DFT results

With LDA, we obtain for trigonal ordered Mo₀.₅W₀.₅S₁.₇₅Te₀.₂₅ (space group P3m1) a calculated direct gap Eg,dir of 1.147 eV.
With rSCAN, we obtain for trigonal BaNa₂O₂ (space group P3̄m1) a calculated direct gap Eg,dir of 3.427 eV.
With r2SCAN, we obtain for monoclinic AuCsSe₃ (space group C2/c) (+3.6% shear strain between [001] and [010]) a calculated direct gap Eg,dir of 1.628 eV.
With HSE06, we obtain for a (010)-oriented slab of ordered Hg₀.₇₅Zn₀.₂₅S (about 8 Å thick (on the ordered crystal's own axes), with Te for the outermost S) a calculated direct gap Eg,dir of 1.678 eV.
Calculations on Sc5AgS8 (space group F-43m) with HSE06 yield a calculated direct gap Eg,dir of 2.407 eV.
With PBEsol, we obtain for rhombohedral LuAsO₃ (space group R3m) a calculated direct gap Eg,dir of 4.321 eV.
Calculations on cubic hafnium disulfide (HfS₂) (space group Pa3̄) with N12-SX yield a calculated direct gap Eg,dir of 1.638 eV.
Calculations on tetragonal Na₃H₂At (space group I4/mmm) (+2% biaxial strain in the (001) plane) with HISS+SOC yield a calculated direct gap Eg,dir of 4.213 eV.
Calculations on tetragonal CdPb₄S₄Te (space group I4/m) (+1% uniaxial strain along [100], other dimensions held) with HSE06 yield a calculated direct gap Eg,dir of 1.542 eV, an elastic strain energy of 0.626 meV per atom and a uniaxial stress (tension positive) of 0.830 GPa.
With HSE06+D3(BJ), we obtain for S (space group Pnnm) (+2.4% biaxial strain in the (010) plane, other dimensions held) a calculated direct gap Eg,dir of 3.422 eV.
Calculations on trigonal ordered ZnSn₀.₅Ge₀.₅WO₆ (space group P3̄) with M11 yield a calculated direct gap Eg,dir of 9.537 eV.
Calculations on perovskite BiSrO₃ with B3LYP yield a calculated direct gap Eg,dir of 2.675 eV.
Experimentally, ZnMoO4 (wolframite, P2/c) has a band gap of 3.22 eV. Calculations on tetragonal zinc molybdate (ZnMoO₄) (space group I4₁/a) with GW (G0W0@HSE06) yield a calculated direct gap Eg,dir of 3.783 eV.
Calculations on C10O10Mn2 (space group C2/c) (on the lattice of C10O10Tc2) with vdW-DF2 yield a calculated direct gap Eg,dir of 2.767 eV.
Calculations on rhombohedral Al₃GaSc₃N₇ (space group R3m) (+2% uniaxial strain along [1-100], other dimensions held) with WC yield a calculated direct gap Eg,dir of 1.779 eV.
With PBEsol, we obtain for trigonal Ca₃In₃Si₂TaO₁₄ (space group P321) a calculated direct gap Eg,dir of 2.990 eV.
With HISS+SOC, we obtain for tetragonal Ca₄GeSe₅ (space group I4) a calculated direct gap Eg,dir of 3.268 eV and a directional harmonic mean hole mass ⟨1/mh*⟩⁻¹ of 0.681 m_e.
Calculations on rhombohedral Sn₂TlRbCl₆ (space group R3) (on the lattice of RbTlPb2Cl6) with DD-RSH-CAM+SOC yield a calculated direct gap Eg,dir of 3.431 eV.
With r2SCAN, we obtain for trigonal ordered In₀.₂₅Ga₀.₇₅P (space group P3m1) a calculated direct gap Eg,dir of 1.257 eV.
With HSE06+D3(BJ), we obtain for rhombohedral ordered MgSn₀.₅Ge₀.₅S₃ (space group R3) a calculated direct gap Eg,dir of 2.313 eV.
Calculations on BaCu2Sb2Se6 (space group P-1) with HSE06 yield a calculated direct gap Eg,dir of 1.399 eV.
With B1WC, we obtain for orthorhombic CCl₃F (space group Pnma) (at 6 GPa) a calculated direct gap Eg,dir of 6.473 eV.
With HSE06, we obtain for orthorhombic ZnBaTe₂O₇ (space group Ama2) a calculated direct gap Eg,dir of 3.744 eV.
As measured, unstrained LiNbO3 (R3c) has a smallest direct gap of 3.9 eV (single crystal, 298 K, direct transition). Calculations on ferroelectric LiNbO3 (space group R3c) (+0.5% biaxial strain in the (0001) plane) with LDA yield a calculated direct gap Eg,dir of 3.589 eV.